With PBEsol, we obtain for NbGeAs (P4/nmm, no. 129) a conventional cell volume (Z = 2) of 99.78 Å³.
With PBE, we obtain for TaRu (P4/mmm) a unit cell volume (Z = 1) of 31.99 Å³.
With PBE0, we obtain for Zr3Ca4Sb2F30 (C2/m, no. 12) a volume of the conventional unit cell (Z = 2) of 1551 Å³ and a volume per atom of 19.88 Å³.
Calculations on MoTa4Si3C8 (P3m1, no. 156) with PET-OMat-S (machine-learned potential) yield a volume of the unit cell (Z = 1) of 203.1 Å³ and a volume per atom of 12.69 Å³.
Calculations on FeMgY2O6 (P21/c, no. 14) with r2SCAN+U yield a cell volume of 222.4 Å³, a number of formula units Z of 2 and a volume per atom of 11.12 Å³.
Calculations on KPuO2(NO3)3 (C2/c) with r2SCAN+U yield a volume of the unit cell (64 atoms) of 899.2 Å³.
Calculations on Pb2CuAs3 (Cc, no. 9) with r2SCAN+SOC yield a cell volume V of 655.7 Å³ and a number of atoms in the cell of 24.
Calculations on Al2TlKF8 (Cmmm, no. 65) with PBEsol yield a cell volume V of 322.4 Å³ and a number of formula units Z of 2.
With r2SCAN+rVV10, we obtain for Zr6NiBr15 (Im-3m, no. 229) a volume of the conventional unit cell of 1215 Å³ and a number of atoms in the cell of 44.
Calculations on TlAu6La2 (P-3m1, no. 164) with PET-MAD-S 1.6 (machine-learned potential) yield a unit cell volume of 207.4 Å³ and a number of formula units Z of 1.
With PBE, we obtain for SnRu3B (Pm-3m, no. 221) a conventional cell volume of 70.35 Å³ and a number of atoms in the cell of 5.
Calculations on D0a Ni3Nb with r²SCAN yield a unit cell volume (8 atoms) of 96.32 Å³.
Calculations on baddeleyite-type NbNO (P21/c, no. 14) with PBEsol yield a cell volume (12 atoms) of 126.5 Å³.
Calculations on NaSe (C2/m, no. 12) with vdW-DF-cx yield a cell volume V of 198.3 Å³, a number of atoms in the cell of 8 and a volume per atom of 24.79 Å³.
With r2SCAN+rVV10, we obtain for InAlSb2 (I-42d) a cell volume V of 507.2 Å³, a number of atoms in the cell of 16 and a volume per atom of 31.70 Å³.
With PBE, we obtain for Th3Si5 (P-62m, no. 189) a conventional cell volume (8 atoms) of 173.0 Å³ and a volume per atom of 21.63 Å³.
Calculations on Ti8CO (Fm-3m) with r²SCAN yield a cell volume (Z = 4) of 585.5 Å³.
With r²SCAN, we obtain for MnLiAs (P4/nmm, no. 129) a unit cell volume (Z = 2) of 104.3 Å³.
Calculations on Ti6K2O12S (C2/m, no. 12) with r2SCAN+rVV10 yield a cell volume of 1194 Å³ and a number of atoms in the cell of 84.
Calculations on Hg3ZnMg2Sr2Si4 (P1, no. 1) with PBEsol yield a conventional cell volume of 511.0 Å³ and a number of formula units Z of 2.
Calculations on TbMn4Al8 (I4/mmm) with r²SCAN yield a unit-cell volume of 402.7 Å³ and a number of formula units Z of 2.
Calculations on NaAgPdH4 (I-4m2) with PET-OMAD-S (machine-learned potential) yield a cell volume V of 150.3 Å³ and a number of atoms in the cell of 14.
Calculations on InWV2 (P4/mmm, no. 123) with PET-OMat-S (machine-learned potential) yield a unit cell volume (Z = 1) of 64.41 Å³ and a volume per atom of 16.10 Å³.
With PBE, we obtain for fluorite CdF2 (Fm-3m) a unit cell volume of 164.6 Å³, a number of atoms in the cell of 12 and a volume per atom of 13.72 Å³.